Computed values

HfZr₅N₆ in P4/mmm by PET-OMat-S (machine-learned potential) => volume of the unit cell (12 atoms) 144.7 Å³
Pd₄Mo in R3̄m by SCAN+rVV10 => volume of the unit cell (hexagonal axes, Z = 3) 222.0 Å³, volume per atom 14.80 Å³
Sb3As in R-3m by DFT-PBE => unit cell volume (hexagonal axes, Z = 6) 714.4 Å³, volume per atom 29.77 Å³
La₆AlInN₂ in Fm3̄m by PET-OMAD-S (machine-learned potential) => conventional cell volume 1049 Å³, number of formula units Z 4
NbGeCSi in P3m1 by DFT-PBEsol => volume of the conventional unit cell (Z = 1) 64.50 Å³
BaCdSb in C2/m by DFT-r2SCAN => unit cell volume (12 atoms) 394.7 Å³
potassium ferrite in Cc by DFT-r2SCAN => volume of the unit cell (Z = 12) 949.4 Å³
AgTaO3 in R-3c by r²SCANh => cell volume (hexagonal axes) 361.2 Å³, number of atoms in the cell 30, volume per atom 12.04 Å³
Rb3NiH6 in Fm-3m by mBEEF => unit cell volume 681.9 Å³, number of atoms in the cell 40, volume per atom 17.05 Å³
barium nickelate in P6₃cm by r²SCAN+U => unit cell volume (Z = 6) 397.5 Å³, volume per atom 13.25 Å³
CdSb₂O₄ in P4₂/mbc by DFT-r2SCAN => volume of the unit cell 500.1 Å³, number of formula units Z 4
W₄Pt₅Cu in P4/mmm by DFT-r2SCAN => conventional cell volume (Z = 1) 149.2 Å³
Li7MgCu4Ge3Si in P-42m by r²SCAN+rVV10 => unit cell volume (16 atoms) 207.2 Å³
Ge₂Si₁₁C in Imm2 by MACE-MPA-0 (machine-learned potential) => unit cell volume (28 atoms) 536.5 Å³
AlB5N4Sb2 in P3m1 by r²SCAN+rVV10 => unit-cell volume 147.7 Å³, number of formula units Z 1, volume per atom 12.31 Å³
RbTl₄F₅ in R3 by PBE0 => volume of the conventional unit cell (hexagonal axes, Z = 3) 903.9 Å³